{"compound": "PdPt3Zn", "space_group": "P21/m", "method": "r2SCAN", "Pd 4d contribution to N(EF) in states per eV per Pd atom": 1.01, "Pt 5d contribution to N(EF) in states per eV per Pt atom": 1.40, "Zn 3d contribution to N(EF) in states per eV per Zn atom": 0.010}